DFT results

Compound	Space group	System	Functional	Remark	Result
Al2BiGaSe6	No. 15	-	r2SCAN and r2SCAN+rVV10	-	frequency of the highest polar LO mode 444 cm-1
Co2MnSi (111) on top of MgO2H2 (0001)	-	-	r2SCAN+rVV10	-	shortest distance across the interface 2.07 Å; interfacial dipole energy 3.21 eV
CoMn4Ta5	No. 123	-	DFT (LDA)	-	magnetic moment 0.12 μ_B/atom
LaNaO4Ti	No. 129	electrons in the conduction band	HSE06 + spin-orbit coupling	-	thermopower S with 1e+18 carriers/cm³ at 600 K -622 uV/K; thermopower S with 1e+19 carriers/cm³ at 600 K -424 uV/K; thermopower S with 1e+20 carriers/cm³ at 600 K -226 uV/K; thermopower S with 1e+21 carriers/cm³ at 600 K -54 uV/K
DyLiO12P4	No. 15	at a temperature of 600 K	DFT (r2SCAN)	-	κ_L ∥ a (within one 100 nm grain) 1.6 W/(m K); κ_L along b in a single 100 nm grain 1.7 W/(m K); c-axis lattice thermal conductivity of a single 100 nm grain 1.4 W/(m K)
tetradymite-type Sb2Te2Se	R-3m	-	r2SCAN+rVV10	-	elastic constant C11 82.5 GPa; elastic constant C12 19.8 GPa; elastic constant C13 17.2 GPa; elastic constant C33 33.1 GPa; elastic constant C44 16.7 GPa; elastic constant C14 -8.7 GPa
calcium cyanamide (01-12)/calcium pyrotantalate (110) heterojunction	-	-	r2SCAN+rVV10 with HSE06 band edges	-	valence band offset E_v(film) − E_v(substrate) 0.615 eV; conduction band offset E_c(film) − E_c(substrate) 1.76 eV
GaN	-	complex of interstitial hydrogen and a nitrogen monovacancy (H_i–V_N)	hybrid DFT (HSE06)	-	metastable charge-state transition level (+/0) referenced to the VBM 2.05 eV; metastable charge-state transition level (+/0) under the CBM 1.14 eV
Ca2Se3TeY2	No. 166	-	DFT (r2SCAN)	-	lowest plasma energy ħω_p over all polarisations 0.50 eV; ratio of the two largest principal plasma energies (smaller/larger) 1; flat-surface absorptance averaged over the solar spectrum 58 %; visible light transmittance of a film 10 nm thick 88 %; plasmonic quality factor −ε_1/ε_2 at 633 nm 1.12; 633 nm reflectivity 40 %
C22H18CdN8O8	P-1	-	r2SCAN+rVV10	-	elastic constant C44 6.7 GPa; elastic constant C55 16.6 GPa; elastic constant C66 4.5 GPa; elastic constant C14 -4.1 GPa; elastic constant C15 10.0 GPa; elastic constant C16 -2.1 GPa
MnRu4Ta3	No. 47	-	DFT (r2SCAN)	-	magnetization 0.015 T; P(E_F) 12 %
Sr2HfTe4	Pbam	-	rev-vdW-DF2	-	calculated VBM–CBM gap 0.39 eV
AlCuMg14O16	No. 123	electrons in the conduction band	HSE06 + spin-orbit coupling	-	peak τ-scaled power factor σS²/τ at 300 K 2.5 ×10¹⁰ W/(m K² s); peak τ-scaled power factor σS²/τ at 600 K 6.9 ×10¹⁰ W/(m K² s); peak τ-scaled power factor σS²/τ at 900 K 12 ×10¹⁰ W/(m K² s)
La3Si2O8F	C2/c	-	DFT (r2SCAN)	-	vibrational free energy F_vib at T = 50 K 72 meV/atom; vibrational free energy F_vib at T = 100 K 71 meV/atom; vibrational free energy F_vib at T = 200 K 60 meV/atom; vibrational free energy F_vib at T = 298 K 43 meV/atom; vibrational free energy F_vib at T = 600 K -46 meV/atom; vibrational free energy F_vib at T = 1000 K -217 meV/atom
K2Cr2SnO6	C2/m	-	r2SCAN+U	-	ΔE to next VB (same spin) 0.00 eV
MoTe2	P21/m	holes	r2SCAN + spin-orbit coupling	The undoped crystal's own electrons and holes change the coefficient by 10 μV/K or more up to 10²⁰ per cm³ at 300 K, up to 10²¹ at 600 K and up to 10²¹ at 900 K, and the second set's often at heavier doping and lower temperature too. Those values, of which some even have their sign reversed, hang on the overlap, and on giving electrons and holes the same relaxation time. r2SCAN can close a real gap. HSE06 gives these bands no gap	peak τ-scaled power factor σS²/τ at 300 K 10 ×10¹⁰ W/(m K² s); peak τ-scaled power factor σS²/τ at 600 K 17 ×10¹⁰ W/(m K² s); peak τ-scaled power factor σS²/τ at 900 K 16 ×10¹⁰ W/(m K² s)